{"compound": "LaFe4B", "space_group": "#191", "method": "r2SCAN", "states at the Fermi level per eV per atom of its element (La 5d)": 0.44, "states at the Fermi level per eV per atom of its element (La 4f)": 0.071, "states at the Fermi level per eV per atom of its element (Fe 3d)": 0.56, "states at the Fermi level per eV per atom of its element (B 2p)": 0.29}
{"compound": "kesterite Ag2ZnSiS4", "method": "DD-r2SCANH with spin-orbit coupling", "excess of the least direct gap over the band gap by DD-r2SCANH [eV]": 0.16}
{"compound": "hafnium disilicide", "space_group": "#15", "system": "palladium substituting for silicon (Pd_Si) (next to 4 Hf and 4 Si), 1 in 20", "method": "PBEsol", "density of states within about 0.4 eV of the Fermi level [states/eV per atom]": 0.252}
{"compound": "BeSnP2", "space_group": "#122", "system": "phosphorus vacancy (V_P)", "method": "r2SCAN with HSE06 band edges", "emission width at 300 K (electron capture at charge +1) [eV]": 0.26}